C20H16 (space group P-1) / r2SCAN+rVV10 / hole effective mass at 7° from the b axis 1.4 mₑ / hole effective mass mh* at 18° from the (100) normal 12 mₑ
Pt3Cd (space group Cmmm) / r2SCAN / CIE 1976 lightness 85 / CIELAB a* 0.00 / b* 6 / C* value in CIELAB color space 6
Ba2GeSe2S2 (space group P21/m) / r2SCAN and r2SCAN+rVV10 / static k value 11.4
Tl4WO5 (space group I4/m) / r2SCAN / ΔE_hull 11 meV/atom / cohesive energy 4.48 eV atom⁻¹ / density ρ 9.90 g/cc / E_form (SOC) -1.363 eV atom⁻¹
BaThCuZnSi2 (space group P21/m) / r2SCAN / formation energy per atom -0.56 eV atom⁻¹
Cr3Ge on an AlGaSb2(110) substrate / r2SCAN with HSE06 band edges (remark: this method failed its lab check) / n-type Schottky barrier 0.43 eV / p-type Schottky barrier 0.42 eV
BaSr3Ag4 (space group Im-3m) / r2SCAN / V/N 30.6 A^3/atom
V12CrGa3 (space group Pmmm) / r2SCAN / (ρλ)_max (worst transport axis) 22.6 ×10⁻¹⁶ Ω m² / transport spin polarization -20 %
DyNiBi (space group F-43m), electrons / r2SCAN+SOC (remark: The undoped crystal's own electrons and holes change the coefficient by 10 μV/K or more up to 10¹⁸ per cm³ at 300 K, up to 10¹⁹ at 600 K and up to 10²⁰ at 900 K, and the second set's often at heavier doping and lower temperature too. Those values hang on the gap, and on giving electrons and holes the same relaxation time. In the DFT code and without spin-orbit coupling, HSE06 gives these bands a gap of 0.31 eV) / maximum power factor per unit relaxation time (PF/τ) at room temperature 23 ×10¹⁰ W/(m K² s) / maximum power factor per unit relaxation time (PF/τ) at 600 K 56 ×10¹⁰ W/(m K² s) / maximum power factor per unit relaxation time (PF/τ) at 900 K 95 ×10¹⁰ W/(m K² s)
Cs2PoCl6 (space group Fm-3m) / r2SCAN shifted to the HSE06 gap+SOC / optical absorption edge at 10 μm⁻¹ (direct transitions only) 3.33 eV / α_direct at λ = 589 nm 0.00 per μm / photovoltaic efficiency limit of a 0.5 μm film from direct optical transitions 1.9 %
MnCr2TaO8 (space group Cmmm) / r2SCAN+U shifted to the HSE06 gap / n (E ∥ a, λ = 589 nm) 2.82 / refractive index at 589 nm for light polarized along b 2.43 / refractive index n in the crystallographic c direction at λ = 589 nm 1.71
Eu3TcO6 (space group R-3) / r2SCAN / formation energy per atom -2.82 eV atom⁻¹
HgZn2Te3 (space group Cc) / HSE06 / calculated minimum direct band gap 1.37 eV
Sr2Ni9Ge (space group Cmmm) / r2SCAN / electronic density of states at the Fermi level N(EF) 0.73 per eV per atom
Mg2CdZnO4 (space group P-4m2), +1% biaxial strain in the (001) plane / PBEsol+D3(BJ) / calculated minimum direct energy gap 1.311 eV
YMn2Co (space group R-3m) / r2SCAN (remark: the magnetic order is undecided) / net magnetic moment μ 0.00 Bohr magnetons per atom